First-principles data

At the DFT (PBE) level, In2SbAs (P-4m2) shows a unit cell volume of 132.0 Å³ and a number of formula units Z of 1.

According to DFT (r2SCAN), tetragonal Ti2AgN (#129) has a unit cell volume of 108.1 Å³ and a number of formula units Z of 2.

According to DFT (r2SCAN), rhombohedral Zr2CN (#166) has a unit cell volume (hexagonal axes) of 150.8 Å³ and a number of atoms in the cell of 12.

At the DFT (r2SCAN) level, trigonal ScAlWO6 (#149) shows a unit cell volume (Z = 1) of 96.65 Å³.

According to rigid-ion Morse (force field), Ca2Ti3O8 (C2/m) has a cell volume V of 329.8 Å³, a number of atoms in the cell of 26 and a volume per atom of 12.68 Å³.

According to PET-OMat-S (machine-learned potential), cubic TaSn (#198) has a cell volume of 162.2 Å³ and a number of formula units Z of 4.

According to SevenNet-l3i5 (machine-learned potential), orthorhombic CoPtNi4Si6 (#25) has a volume of the conventional unit cell of 143.2 Å³ and a number of atoms in the cell of 12.

According to HSE06+D3, monoclinic Sc2Se3 (#12) has a volume of the unit cell (20 atoms) of 454.0 Å³ and a volume per atom of 22.70 Å³.

According to PET-MAD-S 1.6 (machine-learned potential), BaSi2 (Pnma) has a volume of the unit cell of 705.2 Å³, a number of formula units Z of 8 and a volume per atom of 29.38 Å³.

At the DFT (PBEsol) level, PbAl2SnO6 (Amm2) shows a volume of the unit cell (20 atoms) of 225.5 Å³ and a volume per atom of 11.27 Å³.

According to MACE-MPA-0 (machine-learned potential), tetragonal Pb2HfTiO6 (#99) has a unit-cell volume (10 atoms) of 139.6 Å³.

At the DFT (PBEsol) level, orthorhombic CaSr2PdO5 (#71) shows a cell volume V of 255.3 Å³ and a number of atoms in the cell of 18.

According to r2SCAN+rVV10, In15WSe16S8 (P1) has a unit cell volume of 1294 Å³ and a number of formula units Z of 1.

According to DFT (r2SCAN), Ta6W5Co (Immm) has a unit cell volume of 393.7 Å³ and a number of formula units Z of 2.

At the MEAM (force field) level, tetragonal TiPt (#123) shows a unit cell volume of 31.62 Å³ and a number of atoms in the cell of 2.

According to SCAN, chalcopyrite AgInTe2 has a unit cell volume of 535.5 Å³ and a number of atoms in the cell of 16.

According to DFT (r2SCAN), trigonal MgCd2CoO4 (#156) (remark: not the ground state) has a unit cell volume of 111.6 Å³ and a number of formula units Z of 1.

According to DFT (PBE), Pd5Hg (P3m1) has a unit cell volume of 195.7 Å³, a number of atoms in the cell of 12 and a volume per atom of 16.31 Å³.

According to DFT-LDA, TiWN2 (Pmm2) has a cell volume (4 atoms) of 38.02 Å³.

At the DFT (PBEsol) level, tetragonal Mg2Y6Ga3Si (#107) shows a unit-cell volume (Z = 2) of 554.6 Å³.

At the hybrid DFT (HSE06) level, B-site ordered inverse spinel NiFe2O4 (#91) shows a unit cell volume of 289.5 Å³ and a number of formula units Z of 4.

According to DFT (r2SCAN), monoclinic SnGe5S2Te4 (#8) has a unit cell volume (Z = 2) of 642.8 Å³.

According to r2SCAN+rVV10, NiSe2 (P-3m1) has a unit-cell volume of 54.04 Å³ and a number of formula units Z of 1.

At the MACE-MPA-0 (machine-learned potential) level, trigonal Ge4PbC3 (#156) shows a unit cell volume (Z = 1) of 133.9 Å³.